Simulation summary

When the GeSb2Te4(0001)/Mg2Si(111) interface is calculated with r2SCAN+rVV10, the interface separation energy is 0.66 J/m^2 and the shortest nearest-neighbor distance across the interface is 2.88 Å.

When SrCa3Ni in P-1 is calculated with r2SCAN+rVV10, the single-crystal elastic constant C24 is 3.8 GPa, the single-crystal elastic constant C25 is -1.1 GPa, the single-crystal elastic constant C26 is -7.3 GPa, the single-crystal elastic constant C34 is -2.5 GPa, the single-crystal elastic constant C35 is -2.3 GPa and the single-crystal elastic constant C36 is 0.9 GPa.

When GaAl3P2Sb2 in P-4m2, no. 115 is calculated with DFT-PBEsol (remark: without LO-TO splitting), the highest phonon wavenumber at q = 0 (without LO–TO splitting) is 397 cm^-1.

We ran DFT-PBEsol on the Co-Ni-In compound CoNi2In3 in P4/mmm, no. 123 and found that its lowest ω_opt(Γ) (< 0 if imaginary) is 87.09 cm^-1.

When BaRu4P12 in Im-3 is calculated with DFT-r2SCAN, the energy below which phonons contribute half of the electrical resistivity at 77 K is 18 meV.

We ran r2SCAN with HSE06 band edges on a vacant Bi site (VBi) in SrBiO2Br in Cmcm, no. 63 (in the growth limit that most favours this defect) and found that its formation energy at the VBM for charge state +3 is 3.65 eV, its formation energy at the VBM for charge state +2 is 3.10 eV, its formation energy at the VBM for charge state +1 is 3.50 eV, its formation energy at the VBM for charge state 0 is 4.48 eV, its formation energy at the VBM for charge state -2 is 7.16 eV and its formation energy at the VBM for charge state -3 is 9.53 eV.

We ran DSH+SOC on barium lutetium oxide (Ba2Lu2O5) in P4/mmm, no. 123 (under 8 GPa) and found that its theoretical smallest direct gap is 4.778 eV.

When the Ni-Cu-Ga compound Ni15Cu4Ga in P4/mmm, no. 123 is calculated with DFT-r2SCAN, the shortest Ni–Cu distance is 2.47 Å, the shortest Ni–Ni distance is 2.47 Å and the shortest Ni–Ga distance is 2.48 Å.

When an AlInN2(010) [wurtzite (10-10)]/BiOF(001) heterostructure is calculated with r2SCAN+rVV10 with HSE06 band edges, the ΔEv (AlInN2 relative to BiOF) is 2.30 eV and the ΔEc (AlInN2 relative to BiOF) is 0.614 eV.

We ran DFT-r2SCAN on indium scandium nitride (In2Sc3N5) in R3m, no. 160 (at the lattice parameters of In2Ga3N5) and found that its theoretical VBM–CBM gap is 1.74 eV.

We ran DFT-r2SCAN on Ca2Mg2As2O in I4/mmm and found that its r²SCAN energy gap without spin-orbit interaction is 1.42 eV.

We ran r2SCAN shifted to the HSE06 gap + spin-orbit coupling on francium platinum hydride (Fr2PtH4) in I4/mmm, no. 139 and found that its ordinary refractive index at 589 nm is 1.89 and its RI at 589 nm (along c) is 1.92.

When a two-dimensional (2D) nanosheet of GeSeTe (under an in-plane biaxial strain of +0.5%) is calculated with DFT-HSE06, the work function φ is 5.45 eV.

We ran DFT-r2SCAN on the Ni-Cu-Zn compound NiCu5Zn in Cm, no. 8 and found that its ε2^inter(0.5 eV) is 36, its ε2^inter(0.75 eV) is 15, its ε2^inter(1 eV) is 14, its ε2^inter(1.25 eV) is 16, its ε2^inter(1.5 eV) is 16 and its ε2^inter(2 eV) is 15.

When the La3NPSb (010) surface in P2_1/m, no. 11 (d_slab = 12.9 Å) is calculated with AM05 (remark: doubtful: it includes the strain energy of another functional's geometry), the surface energy σ is 0.97 J/m^2.

We ran r2SCAN with HSE06 band edges on a vacant O site (VO) in nickel scandium oxide (Ni2Sc2O7) in Fd-3m, no. 227 (crystallographic site 48f, atomic coordinates (0.34, 0.12, 0.12)) and found that its zero-phonon line for electron capture in charge state +2 is 1.04 eV, its relaxation energy for electron capture in charge state +2 is 0.17 eV, its mean phonon energy ħω for electron capture at q = +2 is 57 meV, its lower-bound estimate of the Huang–Rhys parameter S for electron trapping in charge state +2 is 3.0, its classical activation energy for non-radiative electron capture by a centre of charge +2 is 1.09 eV and its photoluminescence peak energy for radiative recombination of a conduction-band electron with the defect in charge state +2 is 0.87 eV.